Calculated properties

When Co<sub>3</sub>Zn<sub>5</sub> (space group Cmmm, orthorhombic) is calculated with r²SCAN, the energy above hull is 65 meV/atom, the cohesive energy is 2.70 eV/atom, the states at Fermi level is 0.29 per eV per atom, the unenhanced Sommerfeld coefficient is 5.52 mJ/(mol K²) and the density is 8.37 g/cm³.

We ran r²SCAN on Ta<sub>8</sub>W (space group I4/mmm, tetragonal) and found that its isochoric heat capacity (50 K) is 88.2 J/(mol K), its isochoric heat capacity (100 K) is 171.0 J/(mol K), its isochoric heat capacity (200 K) is 208.8 J/(mol K), its isochoric heat capacity (298 K) is 217.8 J/(mol K), its isochoric heat capacity (600 K) is 222.3 J/(mol K) and its isochoric heat capacity (1000 K) is 224.1 J/(mol K).

We ran GGA-PBEsol on Sn<sub>2</sub>GeSiO<sub>8</sub> (space group C2/m, monoclinic) and found that its lowest optical phonon at the zone centre (negative if imaginary) is 121.3 cm⁻¹, its mean electronic relative permittivity is 4.350, its mean linear thermal expansion coefficient at 300 K is 4.577 10⁻⁶/K, its mean Grüneisen parameter at 300 K is 1.075, its heat capacity at constant pressure at 300 K is 212.6 J/(mol K) and its entropy at 298.15 K is 182.0 J/(mol K).

We ran r²SCAN on GdYN<sub>2</sub> (space group R-3m, rhombohedral) and found that its energy above hull is 3 meV/atom, its cohesive energy is 6.30 eV/atom, its states at Fermi level is 0.006 per eV per atom, its unenhanced Sommerfeld coefficient is 0.060 mJ/(mol K²) and its density is 7.57 g/cm³.

We ran r²SCAN on Sc2ZrB6 (space group P6/mmm) and found that its energy above hull is 2 meV/atom, its cohesive energy is 6.61 eV/atom, its states at Fermi level is 0.25 per eV per atom, its unenhanced Sommerfeld coefficient is 5.31 mJ/(mol K²) and its density is 4.48 g/cm³.

We ran r²SCAN on La<sub>3</sub>Ni<sub>8</sub>In (space group R3m, rhombohedral) and found that its energy above hull is 65 meV/atom, its cohesive energy is 4.55 eV/atom, its states at Fermi level is 0.59 per eV per atom, its unenhanced Sommerfeld coefficient is 16.7 mJ/(mol K²) and its density is 8.83 g/cm³.

We ran r²SCAN on Te<sub>2</sub>O<sub>5</sub> (space group P2<sub>1</sub>, monoclinic) and found that its vibrational entropy (50 K) is 9.8 J/(mol K), its vibrational entropy (100 K) is 33.6 J/(mol K), its vibrational entropy (200 K) is 86.1 J/(mol K), its vibrational entropy (298 K) is 132.3 J/(mol K), its vibrational entropy (600 K) is 234.5 J/(mol K) and its vibrational entropy (1000 K) is 319.2 J/(mol K). Measurements on Te2O5 (P21) find a standard entropy of 132.7 J/(mol K) (298 K).

We ran r²SCAN+rVV10 on SrY<sub>2</sub>Se<sub>3</sub> (space group Immm, orthorhombic) and found that its energy above hull is 42 meV/atom, its cohesive energy is 5.24 eV/atom, its states at Fermi level is 0.38 per eV per atom, its unenhanced Sommerfeld coefficient is 5.34 mJ/(mol K²) and its density is 5.48 g/cm³.